Calculated properties

- Zn₃RhSb₃ (Pnma): r2SCAN+rVV10 volume of the conventional unit cell 570.9 Å³, number of formula units Z 4
- Co₂ScC (P6₂22): r2SCAN volume of the conventional unit cell (12 atoms) 135.2 Å³
- LaYAl2In2 (P-3m1): PET-OMAD-S (machine-learned potential) volume of the conventional unit cell (Z = 1) 144.2 Å³
- ZnBiCl₅ (C2/c): r2SCAN+rVV10 volume of the conventional unit cell (Z = 4) 819.6 Å³
- Bi₂InNaRb₂ (Ibam): r2SCAN+rVV10 volume of the conventional unit cell 908.2 Å³, number of formula units Z 4, volume per atom 37.84 Å³
- LaGeTe (Pnma): PBE volume of the conventional unit cell 355.9 Å³, number of atoms in the cell 12, volume per atom 29.66 Å³
- FeP₂O₇ (C2): r2SCAN+U volume of the conventional unit cell (Z = 2) 232.8 Å³, volume per atom 11.64 Å³
- ordered AlP₀.₅Sb₀.₅ (R3m): LDA volume of the conventional unit cell (hexagonal axes, 12 atoms) 287.6 Å³, volume per atom 23.97 Å³
- Pb₂Si₃ (R3̄m): r2SCAN+rVV10 volume of the conventional unit cell (hexagonal axes) 820.6 Å³, number of atoms in the cell 30
- Sc₃KO₅ (Pnma): r2SCAN volume of the conventional unit cell (Z = 4) 495.7 Å³
- MoNa₅O₄N (Cmcm): r2SCAN volume of the conventional unit cell 600.2 Å³, number of formula units Z 4
- La2Li3AlPb4 (P-4m2): PBEsol volume of the conventional unit cell 238.0 Å³, number of formula units Z 1